{"compound": "ZrCuSiP", "space_group": "P4/nmm", "method": "r2SCAN meta-GGA", "highest phonon energy [meV]": 46}
{"compound": "Ag₂CuVO₄", "space_group": "P1", "method": "r2SCAN+rVV10", "shear modulus [GPa]": 22, "Young's modulus [GPa]": 62}
{"compound": "Ca₃Fe₄V₆O₂₄", "space_group": "P-1", "method": "HSE06 hybrid DFT", "calculated least direct gap [eV]": 3.76}
{"compound": "CuAuF₅", "space_group": "P-1", "system": "(011) surface plane, top layer F, then F and CuAuF", "method": "r2SCAN meta-GGA", "empty surface states below conduction bottom [eV]": 0.14, "tensile surface stress averaged over directions [N/m]": 0.8}